First-principles data

beryllium aluminum oxide Be2Al6O11 (P-1) / r2SCAN meta-GGA / conventional cell volume: 157.5 Å³ / number of atoms in the cell: 19
SnGeS4 (P2/m) / PET-MAD-S 1.6+D3(BJ) (machine-learned potential) / conventional cell volume: 127.7 Å³ / number of formula units Z: 1
ordered In0.75Al0.25N (R-3m) / r2SCAN+rVV10 / conventional cell volume (hexagonal axes): 274.7 Å³ / number of atoms in the cell: 24 / volume per atom: 11.45 Å³
half-Heusler ScPdSb (F-43m) / r2SCAN meta-GGA / conventional cell volume (12 atoms): 255.1 Å³